Simulation summary

compound & space group & system & method & result \\
\hline
Ba2AgSb & Amm2 & 121Sb Mössbauer spectrum & r2SCAN+rVV10 & δ(Sb) relative to InSb 0.98 mm/s; Sb quadrupole coupling constant 5.48 mm/s; zz component of the Sb electric-field-gradient tensor in its principal axis system -12.5 ×10²¹ V/m² \\
InPuVCl6 & P-31c & - & r2SCAN+U+rVV10 & modulus of the Pu atomic spin moment with SO coupling 4.56 μB; modulus of the V atomic spin moment with SO coupling 2.48 μB \\
CaLa3Bi4 & Pm-3m & - & r2SCAN+rVV10 & density of states at the Fermi level 0.57 per eV per atom \\
Ni6AlSi & Fm-3m & - & r2SCAN & V/N 10.7 Å³/atom \\
Fm-3m NaBr(110) on Fm-3m Na2Te(110) & - & - & r2SCAN+rVV10 with HSE06 band edges & band offset VBM(film) − VBM(substrate) -1.76 eV; band offset CBM(film) − CBM(substrate) 0.861 eV \\
Ta3Nb2Ir & Cmmm & - & r2SCAN & unscreened intraband plasma energy 4.87 eV; unscreened plasma energy (minimum over polarisation directions) 4.59 eV; energy of the lowest plasmon mode 22.34 eV; localised surface plasmon Q factor (−ε_1/ε_2) for 633 nm light 0.16; solar absorptivity of the opaque material 35 %; daylight transmission at 10 nm thickness 18 % \\
ScAgS2 & P3m1 & - & SOGGA & average ε_∞ 8.629; isotropically averaged refractive index n(λ → ∞) 2.938; optical birefringence (extraordinary minus ordinary) 0.103 \\
SrCu4Sb2 & R-3m & - & r2SCAN & Fermi-level density of states g(E_F) in the presence of SOC 0.27 per eV per atom \\